With r²SCAN+rVV10, we obtain for ordered Hg₀.₅Cd₀.₅Te (P4̄m2, No. 115) a vib. free energy (50 K) of 14 meV atom⁻¹, a vib. free energy (100 K) of 4 meV atom⁻¹, a vib. free energy (200 K) of -32 meV atom⁻¹, a vib. free energy (298 K) of -79 meV atom⁻¹, a vib. free energy (600 K) of -269 meV atom⁻¹ and a vib. free energy (1000 K) of -581 meV atom⁻¹. With r²SCAN+rVV10, we obtain for Ga2Te3 (Cc) a vib. free energy (50 K) of 22 meV atom⁻¹, a vib. free energy (100 K) of 15 meV atom⁻¹, a vib. free energy (200 K) of -12 meV atom⁻¹, a vib. free energy (298 K) of -50 meV atom⁻¹, a vib. free energy (600 K) of -211 meV atom⁻¹ and a vib. free energy (1000 K) of -485 meV atom⁻¹. Calculations on BaCu₈P₄ (I4/m, No. 87) with r2SCAN yield a vib. free energy (50 K) of 32 meV atom⁻¹, a vib. free energy (100 K) of 27 meV atom⁻¹, a vib. free energy (200 K) of 7 meV atom⁻¹, a vib. free energy (298 K) of -23 meV atom⁻¹, a vib. free energy (600 K) of -160 meV atom⁻¹ and a vib. free energy (1000 K) of -400 meV atom⁻¹. Calculations on TaPtAl (F4̄3m, No. 216) with r2SCAN yield a vib. free energy (50 K) of 36 meV atom⁻¹, a vib. free energy (100 K) of 33 meV atom⁻¹, a vib. free energy (200 K) of 17 meV atom⁻¹, a vib. free energy (298 K) of -9 meV atom⁻¹, a vib. free energy (600 K) of -131 meV atom⁻¹ and a vib. free energy (1000 K) of -353 meV atom⁻¹. Calculations on CaCu₂Sn₂ (C2/m, No. 12) with r2SCAN yield a vib. free energy (50 K) of 24 meV atom⁻¹, a vib. free energy (100 K) of 18 meV atom⁻¹, a vib. free energy (200 K) of -5 meV atom⁻¹, a vib. free energy (298 K) of -40 meV atom⁻¹, a vib. free energy (600 K) of -192 meV atom⁻¹ and a vib. free energy (1000 K) of -452 meV atom⁻¹. Calculations on BiNiB3O7 (Aem2) with r²SCAN+U yield a vib. free energy (50 K) of 104 meV atom⁻¹, a vib. free energy (100 K) of 103 meV atom⁻¹, a vib. free energy (200 K) of 98 meV atom⁻¹, a vib. free energy (298 K) of 88 meV atom⁻¹, a vib. free energy (600 K) of 28 meV atom⁻¹ and a vib. free energy (1000 K) of -101 meV atom⁻¹. With r²SCAN+rVV10, we obtain for Cu₃(TeO₃)₂Br₂ (C2/m, No. 12) a vib. free energy (50 K) of 54 meV atom⁻¹, a vib. free energy (100 K) of 50 meV atom⁻¹, a vib. free energy (200 K) of 34 meV atom⁻¹, a vib. free energy (298 K) of 9 meV atom⁻¹, a vib. free energy (600 K) of -105 meV atom⁻¹ and a vib. free energy (1000 K) of -313 meV atom⁻¹. Calculations on Sr₂ZnSbP (Cmc2₁, No. 36) with r²SCAN+rVV10 yield a vib. free energy (50 K) of 25 meV atom⁻¹, a vib. free energy (100 K) of 19 meV atom⁻¹, a vib. free energy (200 K) of -4 meV atom⁻¹, a vib. free energy (298 K) of -40 meV atom⁻¹, a vib. free energy (600 K) of -191 meV atom⁻¹ and a vib. free energy (1000 K) of -451 meV atom⁻¹. With r²SCAN+rVV10, we obtain for Ba₄SnSb₄ (P4₂/nmc, No. 137) a vib. free energy (50 K) of 14 meV atom⁻¹, a vib. free energy (100 K) of 5 meV atom⁻¹, a vib. free energy (200 K) of -29 meV atom⁻¹, a vib. free energy (298 K) of -74 meV atom⁻¹, a vib. free energy (600 K) of -259 meV atom⁻¹ and a vib. free energy (1000 K) of -564 meV atom⁻¹. With r²SCAN+U, we obtain for manganese(II) metasilicate clinopyroxene a vib. free energy (50 K) of 84 meV atom⁻¹, a vib. free energy (100 K) of 83 meV atom⁻¹, a vib. free energy (200 K) of 75 meV atom⁻¹, a vib. free energy (298 K) of 61 meV atom⁻¹, a vib. free energy (600 K) of -15 meV atom⁻¹ and a vib. free energy (1000 K) of -169 meV atom⁻¹. Calculations on lithium indium double tungstate (C2/c, No. 15) with r2SCAN yield a vib. free energy (50 K) of 72 meV atom⁻¹, a vib. free energy (100 K) of 71 meV atom⁻¹, a vib. free energy (200 K) of 62 meV atom⁻¹, a vib. free energy (298 K) of 46 meV atom⁻¹, a vib. free energy (600 K) of -38 meV atom⁻¹ and a vib. free energy (1000 K) of -203 meV atom⁻¹. With r2SCAN, we obtain for gallium(III) phosphite (P6₃/m, No. 176) a vib. free energy (50 K) of 123 meV atom⁻¹, a vib. free energy (100 K) of 122 meV atom⁻¹, a vib. free energy (200 K) of 115 meV atom⁻¹, a vib. free energy (298 K) of 103 meV atom⁻¹, a vib. free energy (600 K) of 38 meV atom⁻¹ and a vib. free energy (1000 K) of -95 meV atom⁻¹.